First-principles data

Crystal, Space group, Method, Mixing energy relative to ZnSe and CdSe in the P42/mnm structure [meV atom⁻¹]
ZnCdSe2, Pmn2_1, Stillinger-Weber (force field), 19.36